r2SCAN gives Sc₂Ru₃Si₅ in Ibam an interband ε2 (3 eV) of 16 and an interband ε2 (5 eV) of 11.